First-principles data

| crystal | space group | theory | result |
|---|---|---|---|
| Zr4MoCo | I422 | MS2 | unit cell volume 235.5 Å³; number of atoms in the cell 12 |
| TlBeF3 | Cmc2_1 | r2SCAN meta-GGA | unit cell volume (20 atoms) 310.6 Å³ |
| Mg4O3F2 | C2/m | DFT (PBEsol) | unit cell volume (18 atoms) 187.5 Å³ |
| ZrTiN2 | R-3m | DFT-LDA | unit cell volume (hexagonal axes) 124.2 Å³; number of formula units Z 3; volume per atom 10.35 Å³ |